DFT results

YHfCo2 (P4/mmm) / DFT-r2SCAN / volume dependence of the magnetic moment, ∂ln m/∂ln V 1.52 / hydrostatic bulk modulus 111 GPa
CrInBaF6 (No. 156) / r²SCAN+U / volume dependence of the magnetic moment, ∂ln m/∂ln V 0.00 / hydrostatic bulk modulus 46.4 GPa